Computed values

Crystal & Space group & Theory & Result \\
\hline
KNiPaS4 & P-1 & DFT-r2SCAN & cell volume 343.1 Å³; number of formula units Z 2 \\
NiRu7 & Fm-3m & SevenNet-0 (machine-learned potential) & unit cell volume 437.8 Å³; number of atoms in the cell 32 \\
NaO2Cl & Cmcm & vdW-DF2 & unit cell volume 255.9 Å³; number of atoms in the cell 16 \\
IO5Sm & C2/c & r2SCAN+rVV10 & unit-cell volume (28 atoms) 398.4 Å³; volume per atom 14.23 Å³ \\
NaLi2Sc3N3Cl3 & Cm & PET-MAD-S 1.6 (machine-learned potential) & unit cell volume 355.3 Å³; number of atoms in the cell 24 \\
Fe5Pt & Cmmm & DFT-r2SCAN & unit cell volume (Z = 2) 150.6 Å³ \\
CdTe3Zn2 & P3m1 & DFT-PBEsol & volume of the conventional unit cell 179.9 Å³; number of atoms in the cell 6 \\
GaInO3 & R-3 & BLYP & conventional cell volume (hexagonal axes, 30 atoms) 366.3 Å³ \\
Ac2B3Na3O9 & Amm2 & DFT-r2SCAN & unit cell volume 458.0 Å³; number of atoms in the cell 34 \\
BiCl2O2Tl & Pmma & optB86b-vdW & unit cell volume 213.4 Å³; number of atoms in the cell 12 \\
NbV2O6 & Cc & r2SCAN+U & cell volume V 427.0 Å³; number of atoms in the cell 36 \\
Cr3N & P6322 & HSE12s & unit-cell volume (8 atoms) 76.33 Å³ \\
F13K5Th2 & Cmc21 & DFT-r2SCAN & unit cell volume (Z = 4) 1317 Å³ \\
AlBiSr2Te5 & Cmc21 & r2SCAN+rVV10 & unit cell volume 1209 Å³; number of atoms in the cell 36; volume per atom 33.57 Å³ \\
Zn5S3Se2 & Cm & DFT-r2SCAN & conventional cell volume 415.5 Å³; number of formula units Z 2; volume per atom 20.78 Å³ \\
Ga2O5Zn2 & Cmc21 & DFT-r2SCAN & volume of the conventional unit cell (Z = 16) 1506 Å³ \\
AgFeO2 & I-42d & DFT-r2SCAN & conventional cell volume 219.1 Å³; number of atoms in the cell 16; volume per atom 13.70 Å³ \\
BaO6V2 & C222 & N12 & cell volume V (54 atoms) 848.3 Å³ \\
tetragonal O3PbTi & P4mm & SevenNet-0 (machine-learned potential) & conventional cell volume (Z = 1) 71.31 Å³ \\
CuAu-ordered InGaP2 & P-4m2 & PBE+D3(BJ) & volume of the conventional unit cell 91.06 Å³; number of formula units Z 1; volume per atom 22.77 Å³ \\
AlN5Zr3 & C2/m & DFT-r2SCAN & unit cell volume (36 atoms) 459.7 Å³ \\
CdSb2SnTeZn & P3m1 & r2SCAN+rVV10 & unit cell volume 194.9 Å³; number of formula units Z 1; volume per atom 32.48 Å³ \\
K3AuSn4 & Pmmn & DFT-r2SCAN & unit cell volume 594.2 Å³; number of atoms in the cell 16; volume per atom 37.14 Å³ \\
S2TaTe2W & P3m1 & rev-vdW-DF2 & conventional cell volume 137.6 Å³; number of atoms in the cell 6 \\
As2SSe2 & C2/m & rev-vdW-DF2 & unit-cell volume 227.1 Å³; number of formula units Z 2 \\
GaHgInP4Sn & I-4 & r2SCAN+rVV10 & cell volume V (16 atoms) 381.0 Å³ \\
HgLi2Na & Fm-3m & PET-OMat-S (machine-learned potential) & cell volume V (Z = 4) 330.1 Å³ \\
spinel Fe2MnO4 & Fd-3m & vdW-DF3-opt2 & unit cell volume 586.3 Å³; number of atoms in the cell 56 \\
CuRh2Zr & P4/mmm & DFT-HSE06 & volume of the conventional unit cell (4 atoms) 58.73 Å³ \\
Se11Y6 & C222 & DFT-r2SCAN & unit-cell volume 806.8 Å³; number of formula units Z 2 \\
Bi2Dy4Fe & I-42d & DFT-PBE & unit-cell volume (Z = 4) 763.3 Å³ \\
RbTeTl & Pnma & r2SCAN+rVV10 & unit cell volume 469.6 Å³; number of atoms in the cell 12 \\